Tl2MoO2F4 [No. 40]
functional: r2SCAN meta-GGA
energy separation between the two highest valence bands: 0.00 eV

PrPoCl [No. 129]
functional: r2SCAN+rVV10
energy separation between the two highest valence bands: 0.00 eV

Rb2LiLuSb2 [No. 72]
functional: r2SCAN+rVV10
energy separation between the two highest valence bands: 0.57 eV

Cs2LiGaBi2 [No. 72]
functional: r2SCAN+rVV10
energy separation between the two highest valence bands: 0.09 eV

Cs2NaLuAt6 [No. 225]
functional: r2SCAN+rVV10
energy separation between the two highest valence bands: 0.00 eV

Cs2Sr(N3)4 [No. 63]
functional: r2SCAN meta-GGA
energy separation between the two highest valence bands: 0.00 eV

C21H12ClN3O [P-1]
functional: r2SCAN+rVV10
energy separation between the two highest valence bands: 0.12 eV

Tl6MgBr8 [No. 225]
functional: r2SCAN+rVV10
energy separation between the two highest valence bands: 0.00 eV

Ba8Bi5F [No. 82]
functional: r2SCAN+rVV10
energy separation between the two highest valence bands: 0.00 eV

ordered Cs0.5K0.5InI4 [No. 148]
functional: r2SCAN+rVV10
energy separation between the two highest valence bands: 0.00 eV

NdMoBO6 [No. 14]
functional: r2SCAN meta-GGA
energy separation between the two highest valence bands: 0.00 eV

Na2S2O8 [P-1]
functional: r2SCAN meta-GGA
energy separation between the two highest valence bands: 0.17 eV

Na3MoO4Cl [P4/nmm]
functional: r2SCAN meta-GGA
energy separation between the two highest valence bands: 0.00 eV

CaBi2ZrO6 [No. 146]
functional: r2SCAN meta-GGA
energy separation between the two highest valence bands: 0.08 eV

In2GeS4 [No. 62]
functional: r2SCAN meta-GGA
energy separation between the two highest valence bands: 0.03 eV

C6H12N2O2S [No. 2]
functional: r2SCAN+rVV10
energy separation between the two highest valence bands: 0.11 eV